Calculated properties

Cu3AsS4 (P-43m), (110)-oriented surface by r2SCAN (remark: on the CuS side of (110), O next to Cu, H to S) => kinetic barrier to dissociative adsorption of H2O gas with the r2SCAN meta-GGA 0.82 eV, energy barrier for H2O dissociation from the molecularly adsorbed state (r²SCAN) 1.33 eV, energy of the H2O dissociation transition state with the r2SCAN functional 0.823 eV, DFT-r2SCAN energy of side-by-side H2O dissociation products 0.76 eV